crystal; theory; remark; result
Al₀.₁₂₅Ga₀.₈₇₅P₀.₅Sb₀.₅/Ge heterostructure, (110) orientation, at the in-plane lattice constant of Ge; HSE06 + spin-orbit coupling; this method failed a lab check: barrier for electrons; conduction band offset ΔEc (positive if lower in Al₀.₁₂₅Ga₀.₈₇₅P₀.₅Sb₀.₅) -0.053 eV
Zn₀.₄₃₇₅Cd₀.₁₂₅Mg₀.₄₃₇₅S₀.₆₈₇₅Te₀.₃₁₂₅/Zn₀.₄₃₇₅Cd₀.₀₆₂₅Mg₀.₅S₀.₂₅Se₀.₅Te₀.₂₅ heterostructure, (110) orientation, at the in-plane lattice constant of InP; HSE06 + spin-orbit coupling; -; "conduction band offset ΔEc (positive if lower in Zn₀.₄₃₇₅Cd₀.₁₂₅Mg₀.₄₃₇₅S₀.₆₈₇₅Te₀.₃₁₂₅) 0.033 eV; valence band offset ΔEv (positive if lower in Zn₀.₄₃₇₅Cd₀.₀₆₂₅Mg₀.₅S₀.₂₅Se₀.₅Te₀.₂₅) 0.062 eV; calculated Eg(Zn₀.₄₃₇₅Cd₀.₁₂₅Mg₀.₄₃₇₅S₀.₆₈₇₅Te₀.₃₁₂₅) 2.236 eV; calculated Eg(Zn₀.₄₃₇₅Cd₀.₀₆₂₅Mg₀.₅S₀.₂₅Se₀.₅Te₀.₂₅) 2.331 eV"
GaAs/In0.25Al0.125Ga0.625As on GaAs(001); HSE06 + spin-orbit coupling; -; "conduction band offset ΔEc (positive if lower in GaAs) -0.109 eV; valence band offset ΔEv (positive if lower in In₀.₂₅Al₀.₁₂₅Ga₀.₆₂₅As) -0.0397 eV; calculated Eg(GaAs) 1.30 eV; calculated Eg(In₀.₂₅Al₀.₁₂₅Ga₀.₆₂₅As) 1.16 eV"
InAsP (43.75% P)/InAs heterostructure, (110) orientation, at the in-plane lattice constant of InAs; HSE06 + spin-orbit coupling; -; "conduction band offset ΔEc (positive if lower in InAs₀.₅₆₂₅P₀.₄₃₇₅) -0.122 eV; valence band offset ΔEv (positive if lower in InAs) -0.126 eV; calculated Eg(InAs₀.₅₆₂₅P₀.₄₃₇₅) 0.548 eV; calculated Eg(InAs) 0.300 eV"
GaAsP (18.75% P)/AlAsP (87.5% P) heterostructure, (001) orientation, at the in-plane lattice constant of In₀.₁₈₇₅Al₀.₈₁₂₅P; HSE06 + spin-orbit coupling; -; "conduction band offset ΔEc (positive if lower in GaAs₀.₈₁₂₅P₀.₁₈₇₅) -0.520 eV; valence band offset ΔEv (positive if lower in AlAs₀.₁₂₅P₀.₈₇₅) 0.972 eV; calculated Eg(GaAs₀.₈₁₂₅P₀.₁₈₇₅) 1.620 eV; calculated Eg(AlAs₀.₁₂₅P₀.₈₇₅) 2.072 eV"
β-Al0.5In0.25Ga1.25O3/β-Al0.75Ga1.25O3 on β-Al0.5In0.25Ga1.25O3(010); a dielectric-dependent hybrid + spin-orbit coupling; -; "conduction band offset ΔEc (positive if lower in β-Al₀.₅In₀.₂₅Ga₁.₂₅O₃) 0.512 eV; calculated Eg(β-Al₀.₅In₀.₂₅Ga₁.₂₅O₃) 5.135 eV; calculated Eg(β-Al₀.₇₅Ga₁.₂₅O₃) 5.718 eV"
K₀.₅Na₀.₅TaO₃/KNbO₃ heterostructure, (001) orientation, at the in-plane lattice constant of K₀.₅Na₀.₅TaO₃; a dielectric-dependent hybrid + spin-orbit coupling; this method failed a lab check: barrier for electrons; conduction band offset ΔEc (positive if lower in K₀.₅Na₀.₅TaO₃) -0.802 eV
GaAsSb (81.25% Sb)/GaAsSb (56.25% Sb) heterostructure, (001) orientation, at the in-plane lattice constant of InP; HSE06 + spin-orbit coupling; -; "conduction band offset ΔEc (positive if lower in GaAs₀.₁₈₇₅Sb₀.₈₁₂₅) -0.171 eV; valence band offset ΔEv (positive if lower in GaAs₀.₄₃₇₅Sb₀.₅₆₂₅) 0.233 eV; calculated Eg(GaAs₀.₁₈₇₅Sb₀.₈₁₂₅) 0.630 eV; calculated Eg(GaAs₀.₄₃₇₅Sb₀.₅₆₂₅) 0.693 eV"
SiGe (28.125% Ge)/Si heterostructure, (110) orientation, at the in-plane lattice constant of Si₀.₂₅Ge₀.₇₅; HSE06 + spin-orbit coupling; -; "conduction band offset ΔEc (positive if lower in Si₀.₇₁₈₇₅Ge₀.₂₈₁₂₅) -0.161 eV; valence band offset ΔEv (positive if lower in Si) 0.147 eV; calculated Eg(Si₀.₇₁₈₇₅Ge₀.₂₈₁₂₅) 0.923 eV; calculated Eg(Si) 0.909 eV"
ZnCdTe (31.25% Zn)/InSb heterostructure, (110) orientation, at the in-plane lattice constant of InSb; HSE06 + spin-orbit coupling; this method failed a lab check: barrier for electrons; conduction band offset ΔEc (positive if lower in Zn₀.₃₁₂₅Cd₀.₆₈₇₅Te) -0.469 eV
In₀.₃₁₂₅Al₀.₃₁₂₅Ga₀.₃₇₅P/InGaP (37.5% In) heterostructure, (001) orientation, at the in-plane lattice constant of GaAs; HSE06 + spin-orbit coupling; -; "conduction band offset ΔEc (positive if lower in In₀.₃₁₂₅Al₀.₃₁₂₅Ga₀.₃₇₅P) 0.0515 eV; valence band offset ΔEv (positive if lower in In₀.₃₇₅Ga₀.₆₂₅P) -0.145 eV; calculated Eg(In₀.₃₁₂₅Al₀.₃₁₂₅Ga₀.₃₇₅P) 2.04 eV; calculated Eg(In₀.₃₇₅Ga₀.₆₂₅P) 1.95 eV"
AlGaAs (75% Al)/AlGaAs (37.5% Al) heterostructure, (001) orientation, at the in-plane lattice constant of GaAs; HSE06 + spin-orbit coupling; -; "conduction band offset ΔEc (positive if lower in Al₀.₇₅Ga₀.₂₅As) 0.072 eV; valence band offset ΔEv (positive if lower in Al₀.₃₇₅Ga₀.₆₂₅As) -0.220 eV; calculated Eg(Al₀.₇₅Ga₀.₂₅As) 1.961 eV; calculated Eg(Al₀.₃₇₅Ga₀.₆₂₅As) 1.812 eV"
In0.6875Al0.3125As0.5625P0.4375/In0.9375Ga0.0625P on InP(110); HSE06 + spin-orbit coupling; -; "conduction band offset ΔEc (positive if lower in In₀.₆₈₇₅Al₀.₃₁₂₅As₀.₅₆₂₅P₀.₄₃₇₅) -0.161 eV; valence band offset ΔEv (positive if lower in In₀.₉₃₇₅Ga₀.₀₆₂₅P) 0.129 eV; calculated Eg(In₀.₆₈₇₅Al₀.₃₁₂₅As₀.₅₆₂₅P₀.₄₃₇₅) 1.382 eV; calculated Eg(In₀.₉₃₇₅Ga₀.₀₆₂₅P) 1.351 eV"
In0.5Ga0.5As0.5625P0.4375/In0.8125Al0.1875As0.0625P0.9375 on InAs0.0625P0.9375(001); HSE06 + spin-orbit coupling; -; "conduction band offset ΔEc (positive if lower in In₀.₅Ga₀.₅As₀.₅₆₂₅P₀.₄₃₇₅) 0.297 eV; valence band offset ΔEv (positive if lower in In₀.₈₁₂₅Al₀.₁₈₇₅As₀.₀₆₂₅P₀.₉₃₇₅) 0.355 eV; calculated Eg(In₀.₅Ga₀.₅As₀.₅₆₂₅P₀.₄₃₇₅) 0.952 eV; calculated Eg(In₀.₈₁₂₅Al₀.₁₈₇₅As₀.₀₆₂₅P₀.₉₃₇₅) 1.604 eV"
LaAl0.75Lu0.25O3/Sr0.5Pb0.5Ti0.5Ge0.5O3 on SrTiO3(001); a dielectric-dependent hybrid + spin-orbit coupling; this method failed a lab check: barrier for electrons; conduction band offset ΔEc (positive if lower in LaAl₀.₇₅Lu₀.₂₅O₃) -1.908 eV
InAsP (75% P)/InGaP (81.25% In) heterostructure, (110) orientation, at the in-plane lattice constant of InP; HSE06 + spin-orbit coupling; -; "conduction band offset ΔEc (positive if lower in InAs₀.₂₅P₀.₇₅) 0.055 eV; valence band offset ΔEv (positive if lower in In₀.₈₁₂₅Ga₀.₁₈₇₅P) 0.141 eV; calculated Eg(InAs₀.₂₅P₀.₇₅) 1.114 eV; calculated Eg(In₀.₈₁₂₅Ga₀.₁₈₇₅P) 1.310 eV"